Calculated properties

* CuAu-ordered Ga₀.₅Al₀.₅As: at 0 K, r²SCAN largest clamped electro-optic coefficient 1.91 pm/V, constant-strain EO figure of merit n³r in the most favorable direction 58.0 pm/V, maximum clamped EO figure of merit n³r/εr (εr in the field direction) 4.94 pm/V
* rhombohedral ordered In₁.₅Al₀.₅F₃ (space group R3̄, No. 148): at 0 K, the Pockels tensor largest clamped electro-optic coefficient 0.00 pm/V, maximum clamped EO figure of merit n³r/εr (εr in the field direction) 0.00 pm/V, constant-strain EO figure of merit n³r in the most favorable direction 0.0 pm/V
* orthorhombic NaO₄ScSn (space group Pmc2₁, No. 26): at 0 K, r²SCAN+rVV10 largest clamped electro-optic coefficient 2.18 pm/V, maximum n³r (clamped) 14.7 pm/V, n³r^S/ε in the optimum orientation (ε ∥ applied field) 1.26 pm/V
* triclinic BaGa₂GeS₆ (space group P1, No. 1): at 0 K, r²SCAN largest clamped electro-optic coefficient 4.88 pm/V, maximum clamped EO figure of merit n³r/εr (εr in the field direction) 4.53 pm/V, constant-strain EO figure of merit n³r in the most favorable direction 58.6 pm/V